DFT results

When a (0001)-oriented surface of Sr-In-Sn compound SrInSn (P63/mmc, hexagonal) (top layer a half layer of Sr, then Sn) is calculated with r2SCAN meta-GGA, the vacuum work function is 1.96 eV.
We ran r2SCAN meta-GGA on copper niobium sulfide (CuNbS2) (P63/mmc, hexagonal) and found that its electric field gradient Vzz at Cu is -9.37 ×10²¹ V/m², its asymmetry parameter η of the Cu EFG tensor is 0.00, its Cu quadrupolar coupling magnitude is 49.8 MHz, its highest NQR transition frequency for Cu is 24.9 MHz, its electric field gradient Vzz at Nb is -4.90 ×10²¹ V/m² and its asymmetry parameter η of the Nb EFG tensor is 0.00.